Calculated properties

hexagonal HfNb3Al2C2 [P63/mmc]; DFT (r2SCAN); unit cell volume: 479.4 Å³; number of formula units Z: 4; volume per atom: 14.98 Å³
tetragonal TiAlCu2 [P4/nmm]; DFT-PBEsol; cell volume V (8 atoms): 107.1 Å³; volume per atom: 13.39 Å³